Calculated properties

Ag$_5$HgSbO$_6$ (P$\bar{3}$1c, no. 163) / SevenNet-0 (machine-learned potential) / cell volume 393.0 Å³ / number of atoms in the cell 26 / volume per atom 15.11 Å³
Nb$_2$WMo (P4/mmm, no. 123) / r²SCAN / cell volume 67.06 Å³ / number of formula units Z 1 / volume per atom 16.76 Å³
Tl$_2$AgSb (Amm2, no. 38) / PET-MAD-S 1.6 (machine-learned potential) / cell volume 234.8 Å³ / number of formula units Z 2
Ba2Fe2Rh2As3P (C2) / GGA-PBEsol / cell volume 389.9 Å³ / number of formula units Z 2
MgPb$_3$Ga$_4$O$_{10}$ (P1, no. 1) / GGA-PBEsol / cell volume (Z = 1) 262.9 Å³ / volume per atom 14.60 Å³
BaMg$_2$Bi$_2$ (P$\bar{3}$m1, no. 164) / GGA-PBE (remark: doubtful: the cell isn't fully relaxed) / cell volume 180.6 Å³ / number of formula units Z 1
Rb$_2$SrCdBi$_2$ (Pmc2$_1$, no. 26) / r2SCAN+rVV10 / cell volume (12 atoms) 440.3 Å³ / volume per atom 36.69 Å³
Ba$_2$SnPbS$_4$ (P2$_1$, no. 4) / PET-OMat-S (machine-learned potential) / cell volume (Z = 2) 505.3 Å³
CoPt2Cu (P4/mmm) / EAM (force field) / cell volume 51.41 Å³ / number of formula units Z 1
Ca2NiCd (Cmcm) / r²SCAN / cell volume (Z = 4) 417.4 Å³
ErO9Ru3 (R-3m) / r²SCAN / cell volume (hexagonal axes) 978.9 Å³ / number of atoms in the cell 78
LaYO3 (P3m1) / r²SCAN / cell volume 74.94 Å³ / number of formula units Z 1
LaAg$_2$SbSe$_4$ (Imma, no. 74) / r2SCAN+rVV10 / cell volume 795.2 Å³ / number of formula units Z 4 / volume per atom 24.85 Å³
WRu$_8$ (I4/mmm, no. 139) / MACE-MPA-0 (machine-learned potential) / cell volume 257.1 Å³ / number of formula units Z 2
Fe$_4$AlSi$_3$ (P4/mmm, no. 123) / LAK / cell volume (8 atoms) 84.72 Å³ / volume per atom 10.59 Å³
c-BAs / PET-OMat-S (machine-learned potential) / cell volume (8 atoms) 111.8 Å³